Calculated properties

We ran HSE06 hybrid DFT on L12 Pd3Sn in Pm-3m and found that its calculated bandgap is 0.00 eV.

We ran r2SCAN meta-GGA on orthorhombic BaGaSbO in Pmc21 and found that its calculated bandgap is 1.31 eV.

We ran GW (G0W0@PBEsol) on α-quartz-type BeF2 and found that its calculated bandgap is 13.16 eV.

When triclinic Na2B4O6(C2O4) in P1 is calculated with HSE06 hybrid DFT, the calculated bandgap is 5.03 eV.

We ran HSE06 hybrid DFT on monoclinic Pd3Se2S4 in P21/c and found that its calculated bandgap is 1.47 eV.

When cubic Mn3GeS4 in Pm-3m is calculated with HSE06 hybrid DFT, the calculated bandgap is 0.35 eV.

We ran r2SCAN+rVV10 on orthorhombic Na2CdGe2S6 in Fdd2 and found that its calculated bandgap is 2.22 eV.

We ran optB86b-vdW on hexagonal KCo2In9 in P6/mmm and found that its calculated bandgap is 0.00 eV.

When tetragonal KCuZnTe2 in I-4m2 is calculated with HSE06 hybrid DFT, the calculated bandgap is 1.87 eV.

When monoclinic KAu(IO3)4 in C2 is calculated with HSE06 hybrid DFT, the calculated bandgap is 3.75 eV.

We ran HSE06@PBE on matlockite-type BaFI and found that its calculated bandgap is 4.82 eV.

We ran r2SCAN meta-GGA on trigonal Ti3O in P-31c and found that its calculated bandgap is 0.00 eV.

When rhombohedral Pb3W2O9 in R-3c is calculated with DFT-LDA, the calculated bandgap is 2.68 eV.

When monoclinic HfPb2Si3N8 in Pm is calculated with r2SCAN meta-GGA, the calculated bandgap is 0.73 eV.

We ran r2SCAN+rVV10 on SrCa2Sb2 in P-3m1 and found that its calculated bandgap is 1.49 eV.

When hexagonal KSiBO4 in P63 is calculated with DFT (PBE), the calculated bandgap is 5.42 eV.

We ran HSE06@PBE on Hg2ZnSe3 in C2 and found that its calculated bandgap is 1.21 eV.

When monoclinic RbGeClF3 in Cm is calculated with r2SCAN meta-GGA, the calculated bandgap is 4.16 eV.

When hexagonal Zr6RuAs2 in P-62m is calculated with r2SCAN meta-GGA, the calculated bandgap is 0.00 eV.

When PbThBr6 in R-3 is calculated with HSE06 hybrid DFT, the calculated bandgap is 4.17 eV.

We ran r2SCAN meta-GGA on tetragonal SrGeN2 in I-4m2 and found that its calculated bandgap is 1.77 eV.

We ran GW (G0W0@PBEsol) on In2AlN3 in P-3m1 and found that its calculated bandgap is 1.92 eV.

We ran RPBE on tetragonal Al3P2Sb in I-4m2 (-0.8% biaxial strain in the (001) plane) and found that its calculated bandgap is 0.98 eV.

We ran HSE06 hybrid DFT on α-FeSO4 and found that its calculated bandgap is 4.00 eV.

We ran r2SCAN+D3 on triclinic KZr3I6 in P-1 (no spin) and found that its calculated bandgap is 0.29 eV.

When alpha-RbAlF4(1 0 0) surface in P4/mbm (10.4 Å film) is calculated with r2SCAN meta-GGA, the calculated bandgap is 6.90 eV.

We ran HSE06 hybrid DFT on monoclinic As2S3 in P21 and found that its calculated bandgap is 2.56 eV. As measured, As2S3 (amorphous) has an optical gap of 2.3 eV (approximate one-photon absorption edge).

When (NO)(BF4) in C2 is calculated with rev-vdW-DF2, the calculated bandgap is 2.37 eV.

When monoclinic In2PAs in Pm is calculated with PBE0, the calculated bandgap is 1.47 eV.

When InGaAlP3 in Imm2 is calculated with DFT (PBE), the calculated bandgap is 1.34 eV.

We ran HSE06 hybrid DFT on brannerite-type MgV2O6 and found that its calculated bandgap is 4.16 eV.

When a (110) film of PbSe (about 9 Å thick) is calculated with HSE06@PBE, the calculated bandgap is 1.60 eV.